Simulation summary

According to PET-MAD-S 1.6 (machine-learned potential), fcc Ta has a unit cell volume (4 atoms) of 74.53 Å³.
According to r2SCAN, BaPbNb₂N₂O₄ in I4mm has a unit cell volume of 291.9 Å³ and a number of atoms in the cell of 20.
According to r²SCAN+D3(BJ)-ATM, LaLuCu₂O₂Se₂ in P4mm has a unit cell volume (Z = 1) of 133.9 Å³.
According to SevenNet-l3i5 (machine-learned potential), ZnHfPtPd in F4̄3m has a unit cell volume of 263.8 Å³, a number of formula units Z of 4 and a volume per atom of 16.49 Å³.